DFT results

Ba2 Cu3 Ge4 Zn1 in No. 115 was studied in r2SCAN, where its energy above hull (E_hull) equals 71 meV atom⁻¹, its cohesive energy (E_coh) equals 3.61 eV per atom, its Fermi-level density of states equals 0.40 per eV per atom, its Sommerfeld parameter γ from the bare DOS at EF equals 9.5 mJ/(mol K²) and its D_calc equals 6.72 g/cm³.
La4 S7 Y1 in No. 8 was studied in r2SCAN+rVV10, where its energy above hull (E_hull) equals 38 meV atom⁻¹, its cohesive energy (E_coh) equals 6.05 eV per atom, its Fermi-level density of states equals 0.14 per eV per atom, its Sommerfeld parameter γ from the bare DOS at EF equals 4.1 mJ/(mol K²) and its D_calc equals 4.66 g/cm³.
Within PBEsol+DMFT, B2 cobalt aluminide (CoAl) is found to have a coefficient of the T-linear term in the electronic heat capacity of 2.090 mJ/(mol K²).
Within PBEsol+DMFT, Co1 Ga1 Ni2 in No. 123 ([001] axis strained by -3%, remaining dimensions unchanged) is found to have a coefficient of the T-linear term in the electronic heat capacity of 67.84 mJ/(mol K²).